Calculated properties

- Y4HfN5 (I4): r²SCAN unscreened plasma energy of free electrons 4.04 eV, least unscreened plasma energy over polarisations 3.91 eV, lowest plasmon 1.67 eV, width of clear window above plasmon 0.87 eV, sunlight absorbed by an opaque piece 56 %, daylight through a 10 nm film 92 %
- L12 Fe3Ge, ruthenium on the iron site, 1 out of 24: vdW-DF-cx density of states within about 0.4 eV of the Fermi level 0.920 states/eV per atom, spin polarisation near the Fermi level -49.34 %, largest spin moment on one atom 2.265 μB
- ScRu4Ga3 (Pmmm): r²SCAN shear modulus 93.1 GPa, Young's modulus 242 GPa, Poisson ratio 0.30, density 9.66 g/cm³, hydrostatic bulk modulus 198 GPa, universal anisotropy index 0.07
- PtAu6In (Amm2): r²SCAN elastic constant (C44) 35.7 GPa, elastic constant (C55) 22.6 GPa, elastic constant (C66) 15.4 GPa
- Fm-3m NbN(100) on R3m InGaZnO4(11-20): r2SCAN+rVV10 shortest distance across 2.03 Å, interface dipole -0.91 eV
- double perovskite Ca2MnWO6, (001) surface, terminated by a half layer of Ca, with O, O, O, MnW, O, O, O, 2 Ca and O beneath: r2SCAN+U outer atoms move out from slab middle (Ca) -0.34 Å
- ordered ZnTe0.5Se0.5 (Pna21): r2SCAN+rVV10 energy of formation -0.66 eV/atom
- Ba4AgAuO6 (Cmcm): r²SCAN hole mass (along b) 0.77 m_e, hole mass (along c) 0.89 m_e, hole mass (along a) 1.8 m_e